MgGa2PbN4 (space group I-42m, tetragonal)
functional: PET-OMAD-S (machine-learned potential)
frequency of the lowest Γ-point optical mode (negative values denote imaginary frequencies): 126.8 cm^-1
mean linear thermal expansivity at room temperature: 4.502 10⁻⁶/K
Grüneisen coefficient at a temperature of 300 K: 0.792
C_p at room temperature: 150.72 J/(mol K)
S_298.15: 155.28 J/(mol K)

A15 Mo3Al (space group Pm-3n)
functional: PBEsol+DMFT
γ: 4.456 mJ/(mol K²)

Li2HfS3 (space group C2/m)
functional: harmonic phonons in HSE06 (as a correction to r2SCAN's)
vibrational contribution to the entropy at T = 298 K at the HSE06 level: 169.8 J/(mol K)
C_V (298 K, harmonic, HSE06): 135.6 J/(mol K)
upper edge divided by lower edge of the lowest-frequency gap in the HSE06 phonon spectrum (set to 1 without a gap): 1
maximum HSE06 phonon frequency at Γ (no NAC): 349 cm^-1
HSE06 most negative phonon frequency (0 if no imaginary modes): 0 cm^-1
lowest HSE06 optical phonon frequency at Γ (negative if imaginary): 65 cm^-1

Mg2NiCr3S8 (space group R-3m)
functional: DFT (r2SCAN)
isochoric heat capacity C_V at T = 50 K: 46 J/(mol K)
isochoric heat capacity C_V at T = 100 K: 147 J/(mol K)
isochoric heat capacity C_V at T = 200 K: 266 J/(mol K)
isochoric heat capacity C_V at T = 298 K: 307 J/(mol K)
isochoric heat capacity C_V at T = 600 K: 337 J/(mol K)
isochoric heat capacity C_V at T = 1000 K: 344 J/(mol K)

HfRuIrAl (space group F-43m, cubic)
functional: DFT (r2SCAN)
frequency of the lowest Γ-point optical mode (negative values denote imaginary frequencies): 175.8 cm^-1
mean linear thermal expansivity at room temperature: 6.226 10⁻⁶/K
Grüneisen coefficient at a temperature of 300 K: 1.743
C_p at room temperature: 92.92 J/(mol K)
S_298.15: 116.72 J/(mol K)

Ru2Cu (space group I4/mmm, tetragonal), on the lattice of Ru2Pt
functional: PBEsol+DMFT
γ: 7.206 mJ/(mol K²)

ScZr2Ni4Ge2Si2 (space group Immm, orthorhombic)
functional: DFT (r2SCAN)
hull distance: 2 meV per atom
atomisation energy per atom: 5.50 eV atom⁻¹
DOS at E_F: 0.57 per eV per atom
band value of the electronic specific heat coefficient: 14.7 mJ/(mol K²)
density: 6.89 g/cm³

SrLa2Sn2 (space group P4/mbm, tetragonal)
functional: DFT (r2SCAN)
hull distance: 105 meV per atom
atomisation energy per atom: 4.01 eV atom⁻¹
DOS at E_F: 0.37 per eV per atom
band value of the electronic specific heat coefficient: 4.35 mJ/(mol K²)
density: 5.79 g/cm³
formation energy per atom including spin-orbit coupling: -0.777 eV atom⁻¹

La2O3 (space group R-3c)
functional: DFT (r2SCAN)
frequency of the lowest Γ-point optical mode (negative values denote imaginary frequencies): 111.3 cm^-1
mean linear thermal expansivity at room temperature: 7.062 10⁻⁶/K
Grüneisen coefficient at a temperature of 300 K: 1.007
C_p at room temperature: 109.70 J/(mol K)
S_298.15: 132.75 J/(mol K)
experiment: La2O3 (P-3m1): heat capacity = 108.78 J/(mol K) (298 K), standard entropy = 30.6 cal/(mol K) (298 K); La2O3 (hexagonal, P-3m1): linear thermal expansion coefficient = 11.9 10⁻⁶/K

Ti5CN4 (space group R-3m, rhombohedral)
functional: r2SCAN, harmonic
r2SCAN phonon entropy S_ph(298 K): 146 J/(mol K)
highest Γ-point phonon frequency without LO-TO splitting (r2SCAN): 676 cm^-1
wavenumber of the largest imaginary mode at the r²SCAN level (written as negative, 0 if absent): 0 cm^-1
lowest zone-center optical phonon frequency from r2SCAN (imaginary modes shown as negative): 146 cm^-1
avg. phonon freq. (DFT, r2SCAN): 404 cm^-1
E_ZPE (r2SCAN): 75.2 meV per atom

L10 MnPd
functional: r2SCAN, quasi-harmonic to first order, at constant pressure, with the electrons' part, if any
r2SCAN-calculated heat capacity Cp at room temperature: 48.6 J/(mol K)

TaRu3 (space group P6_3/mmc, hexagonal)
functional: PBEsol+DMFT
γ: 14.704 mJ/(mol K²)

CuSnF6 (space group C2/c, monoclinic)
functional: DFT (r2SCAN)
vibrational contribution to the entropy at 50 K: 16.8 J/(mol K)
vibrational contribution to the entropy at 100 K: 56.8 J/(mol K)
vibrational contribution to the entropy at 200 K: 135.2 J/(mol K)
vibrational contribution to the entropy at 298 K: 196.8 J/(mol K)
vibrational contribution to the entropy at 600 K: 322.4 J/(mol K)
vibrational contribution to the entropy at 1000 K: 421.6 J/(mol K)

amorphous Si72Ba28 oxynitride with 40% N
functional: r2SCAN+rVV10
remark: a learned potential made the glass
phonon entropy at room temperature: 2.04 k_B per atom
phonon zero-point energy: 92.7 meV per atom

Ni2Pt2Zn3 (space group C2/m, monoclinic)
functional: DFT (r2SCAN)
hull distance: 95 meV per atom
atomisation energy per atom: 3.93 eV atom⁻¹
DOS at E_F: 0.55 per eV per atom
band value of the electronic specific heat coefficient: 9.03 mJ/(mol K²)
density: 12.82 g/cm³
formation energy per atom including spin-orbit coupling: -0.330 eV atom⁻¹

WMoIrAg (space group Pmma, orthorhombic)
functional: PBEsol+DMFT
γ: 6.448 mJ/(mol K²)

CaC6 (space group P6_3/mmc, hexagonal)
functional: DFT (r2SCAN)
hull distance: 36 meV per atom
atomisation energy per atom: 6.89 eV atom⁻¹
DOS at E_F: 0.21 per eV per atom
band value of the electronic specific heat coefficient: 3.43 mJ/(mol K²)
density: 2.58 g/cm³

Ta2Ru3Zn (space group P4/mmm)
functional: DFT (r2SCAN)
hull distance: 0.0 meV per atom
atomisation energy per atom: 6.51 eV atom⁻¹
DOS at E_F: 0.27 per eV per atom
band value of the electronic specific heat coefficient: 3.90 mJ/(mol K²)
density: 13.47 g/cm³
formation energy per atom including spin-orbit coupling: -0.472 eV atom⁻¹

MgPt2Ni (space group I4/mmm, tetragonal)
functional: PBEsol+DMFT
γ: 26.856 mJ/(mol K²)

NiSn in which Pd and Zn respectively replace 1 of 10 Ni and 1 of 10 Sn atoms
functional: DFT (r2SCAN)
remark: it fails the test of stability
reaction volume change ΔV/V_0 (elements → compound): -8.40 %
heat of formation: -0.250 eV/atom
energy above competing phases: 0.056 eV/atom

YVO3 (space group P6_3cm, hexagonal)
functional: r2SCAN+U
isochoric heat capacity C_V at T = 50 K: 9.5 J/(mol K)
isochoric heat capacity C_V at T = 100 K: 35.5 J/(mol K)
isochoric heat capacity C_V at T = 200 K: 78.0 J/(mol K)
isochoric heat capacity C_V at T = 298 K: 98.0 J/(mol K)
isochoric heat capacity C_V at T = 600 K: 117.0 J/(mol K)
isochoric heat capacity C_V at T = 1000 K: 122.0 J/(mol K)

Zr6Ru5Cu (space group Immm, orthorhombic)
functional: DFT (r2SCAN)
hull distance: 22 meV per atom
atomisation energy per atom: 6.40 eV atom⁻¹
DOS at E_F: 0.38 per eV per atom
band value of the electronic specific heat coefficient: 10.7 mJ/(mol K²)
density: 8.91 g/cm³

Fe3Zn5 (space group Cmmm, orthorhombic)
functional: DFT (r2SCAN)
hull distance: 18 meV per atom
atomisation energy per atom: 2.68 eV atom⁻¹
DOS at E_F: 0.33 per eV per atom
band value of the electronic specific heat coefficient: 6.24 mJ/(mol K²)
density: 8.01 g/cm³

GdZnTl (space group P6_3/mmc, hexagonal)
functional: DFT (r2SCAN)
hull distance: 40 meV per atom
atomisation energy per atom: 2.91 eV atom⁻¹
DOS at E_F: 0.44 per eV per atom
band value of the electronic specific heat coefficient: 3.09 mJ/(mol K²)
density: 10.18 g/cm³
formation energy per atom including spin-orbit coupling: -0.427 eV atom⁻¹

Ir2Rh (space group P-3m1, trigonal)
functional: PBEsol+DMFT
γ: 7.191 mJ/(mol K²)

NaMnVO4 (space group Pnma, orthorhombic)
functional: r2SCAN+U
isochoric heat capacity C_V at T = 50 K: 25.9 J/(mol K)
isochoric heat capacity C_V at T = 100 K: 65.8 J/(mol K)
isochoric heat capacity C_V at T = 200 K: 112.7 J/(mol K)
isochoric heat capacity C_V at T = 298 K: 135.1 J/(mol K)
isochoric heat capacity C_V at T = 600 K: 161.0 J/(mol K)
isochoric heat capacity C_V at T = 1000 K: 169.4 J/(mol K)

magnesium nitride (Mg3N2) (space group P6_3/mmc, hexagonal)
functional: DFT (r2SCAN)
isochoric heat capacity C_V at T = 50 K: 7.0 J/(mol K)
isochoric heat capacity C_V at T = 100 K: 28.5 J/(mol K)
isochoric heat capacity C_V at T = 200 K: 70.5 J/(mol K)
isochoric heat capacity C_V at T = 298 K: 93.0 J/(mol K)
isochoric heat capacity C_V at T = 600 K: 115.0 J/(mol K)
isochoric heat capacity C_V at T = 1000 K: 121.0 J/(mol K)
experiment: Mg3N2 (Ia-3): heat capacity = 25 cal/(mol K) (298.15 K)

CdSnAsSb (space group I2_12_12_1, orthorhombic)
functional: DFT (r2SCAN)
frequency of the lowest Γ-point optical mode (negative values denote imaginary frequencies): 37.33 cm^-1
mean linear thermal expansivity at room temperature: 5.413 10⁻⁶/K
Grüneisen coefficient at a temperature of 300 K: 0.619
C_p at room temperature: 96.44 J/(mol K)
S_298.15: 169.96 J/(mol K)

Zn3Ga (space group P21/m)
functional: DFT (r2SCAN)
hull distance: 53 meV per atom
atomisation energy per atom: 1.76 eV atom⁻¹
DOS at E_F: 0.24 per eV per atom
band value of the electronic specific heat coefficient: 2.28 mJ/(mol K²)
density: 7.07 g/cm³

MnPt3Sb8 (space group R-3)
functional: DFT (r2SCAN)
hull distance: 31 meV per atom
atomisation energy per atom: 3.79 eV atom⁻¹
DOS at E_F: 0.17 per eV per atom
band value of the electronic specific heat coefficient: 4.8 mJ/(mol K²)
density: 9.62 g/cm³
formation energy per atom including spin-orbit coupling: -0.395 eV atom⁻¹

VFe6Co (space group P4/mmm, tetragonal)
functional: DFT (r2SCAN)
hull distance: 14 meV per atom
atomisation energy per atom: 4.78 eV atom⁻¹
DOS at E_F: 0.36 per eV per atom
band value of the electronic specific heat coefficient: 6.88 mJ/(mol K²)
density: 7.85 g/cm³

Co3Cu2AgIn2 (space group R3m)
functional: PBEsol+DMFT
γ: 45.560 mJ/(mol K²)